Compound & Space group & Case & Theory & Mean surface energy [J/m²] & Mean tensile surface stress averaged over directions [N/m] \\
\hline
Ba2MnIr3O12 (barium manganese iridium oxide) & R-3m, #166 & (10-11) surface, O-terminated, with 0.5 O (out of 2 O) and Ba beneath and, on the other side, terminated by 1.5 O (out of 2 O), with 3 O beneath & r2SCAN meta-GGA & 1.06 & -0.1 \\
Ba3Sc2Cr2As2O5(001) surface & I4/mmm, #139 & terminated by half a plane of Ba, with As beneath and, on the other side, terminated by half a plane of Ba, with 2 O beneath & r2SCAN meta-GGA & 0.98 & 0.4 \\